{"compound": "RuAl (110)/ZrO2 (110) (polar orthorhombic hafnia structure) stack", "method": "r2SCAN+rVV10", "remark": "this method failed a lab check: a work of adhesion's change between two substrates", "work of separation [J/m2]": 1.76, "adhesion work (no more than twice the surface energy of the metal) [J/m2]": 1.76, "contact angle θ [deg]": 110}
{"compound": "Im-3m Nb (111)/Fm-3m HfO2 (111) interface", "method": "r2SCAN+rVV10", "remark": "this method failed a lab check: work of separation", "work of separation [J/m2]": 1.54}
{"compound": "F-43m ZnSe (110)/I-42d CuAlS2 (101) interface", "method": "r2SCAN+rVV10", "work of separation [J/m2]": 0.665, "shortest interfacial contact distance [angstrom]": 2.37, "potential step due to the interface dipole [eV]": -0.601}
{"compound": "F-43m CdSe(110) on Imma MgB7(001), fit 2", "method": "r2SCAN+rVV10", "work of separation [J/m2]": 1.56, "shortest interfacial contact distance [angstrom]": 2.06, "potential step due to the interface dipole [eV]": 0.884}